Q: What does DFT (r2SCAN) give for Mg3Sc2TaN6 (C2/m)?
A: The absorption cross section per particle volume (C_abs/V) for a small sphere immersed in water, 400 to 700 nm is 3.7 μm²/μm³ and the absorption cross section per particle volume (C_abs/V) for a small sphere immersed in water, 700 to 1350 nm is 18 μm²/μm³.

Task: estimate the DFT (r2SCAN) result for BaRh5Sb2 (Immm).
Answer: absorption cross section per particle volume (C_abs/V) for a small sphere immersed in water, 400 to 700 nm 19 μm²/μm³ and absorption cross section per particle volume (C_abs/V) for a small sphere immersed in water, 700 to 1350 nm 4.5 μm²/μm³

Q: What does DFT (r2SCAN) give for UCuGa (P63/mmc)?
A: The absorption cross section per particle volume (C_abs/V) for a small sphere immersed in water, 400 to 700 nm is 12 μm²/μm³ and the absorption cross section per particle volume (C_abs/V) for a small sphere immersed in water, 700 to 1350 nm is 4.1 μm²/μm³.

Q: What does DFT (r2SCAN) give for TaNiIr (P63/mmc)?
A: The absorption cross section per particle volume (C_abs/V) for a small sphere immersed in water, 400 to 700 nm is 7.7 μm²/μm³ and the absorption cross section per particle volume (C_abs/V) for a small sphere immersed in water, 700 to 1350 nm is 4.3 μm²/μm³.

Q: What does DFT (r2SCAN) give for Mn3Sn (Pm-3n)?
A: The absorption cross section per particle volume (C_abs/V) for a small sphere immersed in water, 400 to 700 nm is 19 μm²/μm³ and the absorption cross section per particle volume (C_abs/V) for a small sphere immersed in water, 700 to 1350 nm is 4.9 μm²/μm³.

Q: What does r2SCAN+rVV10 give for La4PtPS2 (P2/m)?
A: The absorption cross section per particle volume (C_abs/V) for a small sphere immersed in water, 400 to 700 nm is 11 μm²/μm³ and the absorption cross section per particle volume (C_abs/V) for a small sphere immersed in water, 700 to 1350 nm is 15 μm²/μm³.

Q: What does DFT (r2SCAN) give for Tm3Cu4Sn4 (Immm)?
A: The absorption cross section per particle volume (C_abs/V) for a small sphere immersed in water, 400 to 700 nm is 12 μm²/μm³ and the absorption cross section per particle volume (C_abs/V) for a small sphere immersed in water, 700 to 1350 nm is 4.9 μm²/μm³.

Q: What does DFT (r2SCAN) give for Tb3AlC (Pm-3m)?
A: The absorption cross section per particle volume (C_abs/V) for a small sphere immersed in water, 400 to 700 nm is 12 μm²/μm³ and the absorption cross section per particle volume (C_abs/V) for a small sphere immersed in water, 700 to 1350 nm is 4.9 μm²/μm³.